DFT results

Q: What does hybrid DFT (HSE06) give for the H-vacancy pair (H<sub>i</sub>–v<sub>O</sub>) in α-quartz SiO<sub>2</sub> (P3<sub>2</sub>21, no. 154) (remark: v_O–H_i(+3) is lower with its parts further apart; v_O–H_i(+3) may not be converged)?
A: The binding energy (positive if they attract) (v_O(+2) + H_i(+1) → v_O–H_i(+3)) is -1.66 eV.